triclinic SrAgP3O9 in P-1 was studied in r²SCAN, where its bulk over shear modulus equals 2.42, its longitudinal sound speed equals 4.90 km/s, its transverse sound speed equals 2.53 km/s, its mean sound speed equals 2.83 km/s, its Debye temperature equals 354 K and its minimum lattice thermal conductivity equals 0.98 W/(m K).